monoclinic In3SnBi [C2/m] | r2SCAN+rVV10 | principal component of the electric field gradient at the tin site: -1.27 ×10²¹ V/m² | tin electric field gradient (EFG) asymmetry parameter: 0.65 | principal component of the electric field gradient at the bismuth site: -9.38 ×10²¹ V/m² | bismuth electric field gradient (EFG) asymmetry parameter: 0.89 | magnitude of e²qQ/h at the Bi site: 95.8 MHz | highest Bi NQR frequency: 14.9 MHz
orthorhombic RbAlBr4 [Pnma] | r2SCAN+rVV10 | principal component of the electric field gradient at the rubidium site: -2.37 ×10²¹ V/m² | rubidium electric field gradient (EFG) asymmetry parameter: 0.45 | magnitude of e²qQ/h at the Rb site: 7.65 MHz | highest Rb NQR frequency: 3.95 MHz | principal component of the electric field gradient at the aluminum site: -0.26 ×10²¹ V/m² | aluminum electric field gradient (EFG) asymmetry parameter: 0.71